Crystal  Symmetry  System  Method  Remark  Result  expt.
open-framework silicon (Si24)  -  Cuᵢ  HSE06  -  ε(+/0) − E_v 1.00 eV; E_c − ε(+/0) 0.03 eV  Si (Fd-3m): defect level below the conduction band 0.15 eV (for Cu, donor, interstitial Cu)
InSb₂S₄Cl  #12  v_Sb, Wyckoff site 4i, x = 0.45, y = 0, z = 0.22  r2SCAN+rVV10 with HSE06 band edges  -  ε(3+/2+) − E_v 0.21 eV; E_c − ε(3+/2+) 1.99 eV; ε(2+/+) − E_v 0.55 eV; E_c − ε(2+/+) 1.65 eV; ε(+/3-) − E_v 0.96 eV; E_c − ε(+/3-) 1.24 eV  -
CaCuP  #194  v_Ca  r2SCAN with HSE06 band edges  -  ε(0/-) − E_v 0.01 eV; E_c − ε(0/-) 0.40 eV; ε(-/2-) − E_v 0.04 eV; E_c − ε(-/2-) 0.37 eV  -
NZP-type SrZr₄(PO₄)₆  -  Tb_Sr  r2SCAN with HSE06 band edges  4f levels left out  ε(+/0) − E_v 5.25 eV; E_c − ε(+/0) 1.16 eV; ε(0/-) − E_v 5.91 eV; E_c − ε(0/-) 0.50 eV  -
BiB₂O₄F  #145  Be_B, crystallographic site 3a located at 0.02, 0.4, 0.45  DD-RSH-CAM  further charges may be stable  ε(0/-) − E_v 1.95 eV; E_c − ε(0/-) 5.45 eV  -
ordered In₀.₅Al₀.₅Sb  #122  v_In  r2SCAN+rVV10 with HSE06 band edges  -  ε(2-/3-) − E_v 0.65 eV; E_c − ε(2-/3-) 0.68 eV  -
inverse spinel zinc orthostannate  #74  Co_Sn  r2SCAN with HSE06 band edges  -  ε(+/0) − E_v 0.71 eV; E_c − ε(+/0) 2.11 eV; ε(0/-) − E_v 1.67 eV; E_c − ε(0/-) 1.15 eV  -
Pd(IO3)2  Pbca  S on O's site, site 8c at 0.12 0.68 0.61  HSE06  -  ε(+/0) − E_v 0.60 eV; E_c − ε(+/0) 2.26 eV  -
PrErH₂Cl₄  #187  Zr_Er  r2SCAN+rVV10 with HSE06 band edges  4f levels left out  ε(+/0) − E_v 3.50 eV; E_c − ε(+/0) 1.50 eV  -
platinum tetrafluoride (PtF₄)  #43  Liᵢ  r2SCAN with HSE06 band edges  -  ε(+/0) − E_v 2.32 eV; E_c − ε(+/0) 1.12 eV  -
dicalcium germanide (Ca₂Ge)  #62  Na_Ca, direct coordinates 0.02 0.25 0.18, Wyckoff symbol 4c  r2SCAN with HSE06 band edges  -  ε(0/-) − E_v 0.01 eV; E_c − ε(0/-) 0.73 eV  -
4H-silicon carbide  -  Sc_C, on the 2b lattice site, (x, y, z) = (1/3, 2/3, 0.44)  r2SCAN with HSE06 band edges  further charges may be stable  ε(3+/2+) − E_v 0.62 eV; E_c − ε(3+/2+) 2.52 eV; ε(2+/+) − E_v 1.10 eV; E_c − ε(2+/+) 2.04 eV; E_c − ε(+/0) 0.56 eV  -
MgGa₂Se₂S₂  #166  Se_S  r2SCAN+rVV10 with HSE06 band edges  -  ε(+/0) − E_v 0.39 eV; E_c − ε(+/0) 1.99 eV  -
alpha-aluminum oxide  -  nearest-neighbor Si_Al–Oᵢ pair  PBE0  -  ε(2+/+) − E_v 1.12 eV; ε(+/-) − E_v 4.30 eV; ε(-/3-) − E_v 7.73 eV  -
Mg₂(BO₃)F  #62  O_F  HSE06  further charges may be stable  ε(0/-) − E_v 1.13 eV; E_c − ε(0/-) 5.41 eV  -
Sc₆WO₁₂  #148  N_O, 18f site at (0.02, 0.18, 0.88)  r2SCAN with HSE06 band edges  further charges may be stable  ε(3+/-) − E_v 1.67 eV; E_c − ε(3+/-) 2.99 eV  -
MgTi₂O₂(PO₄)₂  #14  Li_Mg  r2SCAN with HSE06 band edges  further charges may be stable  ε(0/-) − E_v 1.22 eV; E_c − ε(0/-) 3.84 eV  -
calcium magnesium silicide (CaMgSi)  #62  v_Ca  HSE06  -  ε(0/-) − E_v 0.00 eV; E_c − ε(0/-) 0.29 eV; ε(-/2-) − E_v 0.03 eV; E_c − ε(-/2-) 0.27 eV  -
Tl₃Cu₃Ta₂S₈  #5  Sᵢ  r2SCAN+rVV10 with HSE06 band edges  further charges may be stable  ε(2+/0) − E_v 0.03 eV; E_c − ε(2+/0) 2.59 eV; ε(0/2-) − E_v 2.19 eV; E_c − ε(0/2-) 0.43 eV  -
Mg₂NF  #141  S_F  HSE06  further charges may be stable  ε(0/-) − E_v 0.92 eV; E_c − ε(0/-) 2.68 eV  -
CaAlO(BO₃)  #37  Ce_Ca  HSE06  further charges may be stable  ε(2+/+) − E_v 1.60 eV; E_c − ε(2+/+) 4.98 eV; ε(+/0) − E_v 6.25 eV; E_c − ε(+/0) 0.33 eV  -
ferroelectric orthorhombic hafnia  -  nearest-neighbor La_Hf–Si_Hf pair  PBE0  the host may rearrange around La_Hf–Si_Hf(+1); the host may rearrange around La_Hf–Si_Hf(+2)  ε(2+/+) − E_v 0.78 eV  -
AgTaS₃  #63  F_S, direct coordinates 0 0.9 0.25, Wyckoff symbol 4c  HSE06  -  ε(+/0) − E_v 0.36 eV; E_c − ε(+/0) 0.03 eV  -
antifluorite sodium selenide  -  Br_Se  HSE06  -  ε(+/0) − E_v 2.96 eV; E_c − ε(+/0) 0.09 eV  -
cubic boron arsenide  -  nearest-neighbor v_As–v_B pair  HSE06  v_As–v_B can rearrange into a lower defect  ε(+/0) − E_v 0.16 eV; E_c − ε(+/0) 1.67 eV  -
CsCdP₃O₉  #62  Cdᵢ  HSE06  further charges may be stable  ε(2+/+) − E_v 2.92 eV; E_c − ε(2+/+) 3.50 eV; ε(+/0) − E_v 3.39 eV; E_c − ε(+/0) 3.03 eV  -
BiSnBS₄  #4  In_Sn  HSE06  -  ε(+/-) − E_v 1.01 eV; E_c − ε(+/-) 1.04 eV  -
natrotantite (Na₂Ta₄O₁₁)  -  Oᵢ  r2SCAN with HSE06 band edges  further charges may be stable  ε(3+/2+) − E_v 0.63 eV; E_c − ε(3+/2+) 4.38 eV; ε(2+/+) − E_v 0.94 eV; E_c − ε(2+/+) 4.08 eV; ε(+/0) − E_v 1.41 eV; E_c − ε(+/0) 3.60 eV  -
Ca2AgBiS4  Fmm2  Tb on Ca's site  HSE06  4f levels left out  ε(+/0) − E_v 1.31 eV; E_c − ε(+/0) 0.00 eV  -
HgCd₂Te₂Se  #36  Hᵢ  HSE06  -  ε(+/0) − E_v 1.01 eV; E_c − ε(+/0) 0.00 eV  -
Ge₂S₃  #62  N_S, direct coordinates 0.27 0.25 0.71, Wyckoff symbol 4c  r2SCAN+rVV10 with HSE06 band edges  further charges may be stable  ε(+/-) − E_v 0.12 eV; E_c − ε(+/-) 0.87 eV  -
CaAl2O4  P21/c  Si on Al's site, site 4e at 0.23 0.06 0.37  DD-RSH-CAM  -  ε(+/-) − E_v 7.98 eV; E_c − ε(+/-) 0.56 eV  -